DFT results

a-Al₀.₂₈₅₇Mg₀.₁₄₂₉O₀.₅₇₁₄, tungsten incorporated on the aluminum site (W_Al), mean over sites | hybrid DFT (HSE06) (remark: this method missed its lab check; a learned potential made the glass) | vertical charge transition level above the VBM, charge +3 to +2: 3.27 eV | E_CBM − ε_vert(+3→+2): 1.90 eV | vertical charge transition level above the VBM, charge +2 to +3: 0.33 eV | E_CBM − ε_vert(+2→+3): 4.84 eV | vertical charge transition level above the VBM, charge +2 to +1: 4.41 eV | E_CBM − ε_vert(+2→+1): 0.77 eV